Calculated properties

Task: estimate the r2SCAN result for In2SnO5 (indium tin oxide) (Cmcm).
Answer: vibrational frequency with the highest IR intensity 473 cm-1, integrated intensity of the strongest infrared absorption band 1498 km/mol, IR intensity summed over all modes 5345 km/mol and largest ωLO among the polar modes 762 cm-1